DFT results

When a Mg–Mg defect pair (Mg$_\text{Ti}$–Mg$_\text{Ti}$) in rutile (TiO$_2$) is calculated with r²SCAN (remark: sensitive to the host's soft mode; Mg_Ti–Mg_Ti(-4) may not be converged), the metastable transition level ε(-4/-3) measured from the VBM is -0.28 eV. We ran r²SCAN on a H–F defect pair (H$_\text{i}$–F$_\text{O}$) in wurtzite BeO (remark: some electrons of F_O–H_i(-4) may be the host's own; F_O–H_i(-4) may not be converged) and found that its metastable transition level ε(-4/-3) measured from the VBM is 7.97 eV. We ran r²SCAN on a vacancy–S defect pair (V$_\text{As}$–S$_\text{As}$) in zinc-blende GaAs (F$\bar{4}$3m) (remark: S_As–v_As can rearrange into a lower defect) and found that its metastable transition level ε(+1/+2) measured from the VBM is 0.30 eV. We ran r²SCAN on a H–Hf defect pair (H$_\text{i}$–Hf$_\text{Al}$) in alpha-Al$_2$O$_3$ and found that its metastable transition level ε(+1/+2) measured from the VBM is 4.33 eV and its metastable transition level ε(0/+1) measured from the VBM is 2.41 eV. We ran PBE0 on a native O interstitial in monoclinic ZrO$_2$ and found that its metastable transition level ε(+1/+2) measured from the VBM is 1.39 eV, its metastable transition level ε(0/+1) measured from the VBM is 1.32 eV, its metastable transition level ε(-1/0) measured from the VBM is 3.31 eV and its metastable transition level ε(-2/-1) measured from the VBM is 2.42 eV. We ran HSE on a F–C defect pair (F$_\text{O}$–C$_\text{O}$) in bixbyite In$_2$O$_3$ (Ia$\bar{3}$) and found that its metastable transition level ε(+3/+4) measured from the VBM is 1.48 eV, its metastable transition level ε(+3/+4) measured down from the CBM is 1.13 eV, its metastable transition level ε(+2/+3) measured from the VBM is 2.58 eV, its metastable transition level ε(+2/+3) measured down from the CBM is 0.02 eV, its metastable transition level ε(+1/+2) measured from the VBM is 2.24 eV and its metastable transition level ε(+1/+2) measured down from the CBM is 0.36 eV. When Be on In's site next to a vacancy of P in zinc-blende InP (F-43m) is calculated with r²SCAN, the metastable transition level ε(+1/+2) measured from the VBM is 0.43 eV and the metastable transition level ε(0/+1) measured from the VBM is 0.00 eV. We ran r²SCAN on a N–F defect pair (N$_\text{O}$–F$_\text{O}$) in wurtzite ZnO (P6$_3$mc) (remark: F_O–N_O(+5) has rearranged away from the named sites; F_O–N_O(+5) may not be converged) and found that its metastable transition level ε(+4/+5) measured from the VBM is -1.11 eV. We ran HSE on Ge on Y's site next to a vacancy of Y in cubic Y2O3 (Ia-3) (remark: the host may rearrange around Ge_Y–v_Y(+1); the host may rearrange around Ge_Y–v_Y(0)) and found that its metastable transition level ε(0/+1) measured from the VBM is 1.86 eV and its metastable transition level ε(0/+1) measured down from the CBM is 3.80 eV. When N on O's site in hexagonal La2O3 (P-3m1) is calculated with r²SCAN (remark: the host may rearrange around N_O(+2)), the metastable transition level ε(+1/+2) measured from the VBM is 1.34 eV. When a H–F defect pair (H$_\text{i}$–F$_\text{O}$) in zircon-type HfSiO$_4$ is calculated with HSE (remark: the host may rearrange around F_O–H_i(-2)), the metastable transition level ε(-2/-1) measured from the VBM is 5.86 eV, the metastable transition level ε(-2/-1) measured down from the CBM is 1.38 eV, the metastable transition level ε(-3/-2) measured from the VBM is 7.13 eV and the metastable transition level ε(-3/-2) measured down from the CBM is 0.11 eV. When an Al–Al defect pair (Al$_\text{Hf}$–Al$_\text{Hf}$) in ferroelectric orthorhombic HfO$_2$ is calculated with r²SCAN, the metastable transition level ε(-2/-1) measured from the VBM is 0.64 eV.